Calculated properties

With PBE+D3(BJ), we obtain for a sheet of HfZrSe4 (space group P21/m) (2 layers) a cleavage energy Ecl of 0.48 J/m².